First-principles data

HSE06 predicts that Y2HgO4 in P-3m1 (temperature: 300) has a lattice thermal conductivity in its best direction at 300 K by the Boltzmann equation in HSE06 of 6.00 W/(m K), a mean lattice thermal conductivity with one isotope of each element at 300 K by the Boltzmann equation in HSE06 of 5.78 W/(m K), a share of the heat-carrying phonons' scattering that is by four-phonon collisions at 300 K by the Boltzmann equation in HSE06 of 6.6 %, a free path beyond which half of the heat is carried at 300 K by the Boltzmann equation in HSE06 of 46.6 nm, a lattice thermal conductivity along a at 300 K by the Boltzmann equation in HSE06 of 5.64 W/(m K) and a lattice thermal conductivity along b at 300 K by the Boltzmann equation in HSE06 of 5.64 W/(m K).
HSE06 gives O3-sodium cobalt oxide in R-3m a lattice thermal conductivity in its best direction at 300 K by the Boltzmann equation in HSE06 of 51.79 W/(m K).